CuEuSF in P4/nmm, no. 129; PBEsol+SOC; magnetic moment 6.95 μB/formula unit
ScPd4Au3 in I4/mmm; r²SCAN; magnetic moment 0.00 μB/formula unit
CoTiLiGe in F-43m, no. 216; r2SCAN+rVV10; magnetic moment 0.00 μB/formula unit
AuAgSe in Cmcm, no. 63; r2SCANh; magnetic moment 0.00 μB/formula unit
SrLi<sub>2</sub>GeS<sub>4</sub> in I-42m, no. 121; GGA-PBE; magnetic moment 0.00 μB/formula unit
AlFeBiLaO<sub>6</sub> in R3, no. 146; PBEsol+SOC (remark: not the ground state); magnetic moment 4.99 μB/formula unit
Cd<sub>12</sub>Gd<sub>3</sub>Ca in P-6m2, no. 187; GGA-PBEsol (remark: another spin order may be lower); magnetic moment 22.01 μB/formula unit
FeAc<sub>2</sub>NaS<sub>6</sub> in Fm-3m, no. 225; HISS (remark: another spin order may be lower); magnetic moment 3.07 μB/formula unit
Sc<sub>5</sub>Se<sub>5</sub>S in C2/m, no. 12; r²SCAN; magnetic moment 0.00 μB/formula unit
Co<sub>3</sub>Pu in R-3m, no. 166; WC (remark: doubtful; another spin order may be lower); magnetic moment 1.72 μB/formula unit
Cu3Au-type PtNi<sub>3</sub>; DFT-LDA; magnetic moment 1.89 μB/formula unit
GaAl3N4 in P3m1; r2SCAN+rVV10; magnetic moment 0.00 μB/formula unit
L12 Pt<sub>3</sub>Fe; GGA-PBE (remark: not the ground state); magnetic moment 4.30 μB/formula unit
Ni<sub>2</sub>Fe in Immm, no. 71; r²SCAN; magnetic moment 4.21 μB/formula unit
AlGeTe in R-3m, no. 166; r2SCAN+D4; magnetic moment 0.00 μB/formula unit
Br3 Fe1 K1 in Pnma; r2SCAN+U; magnetic moment 0.00 μB/formula unit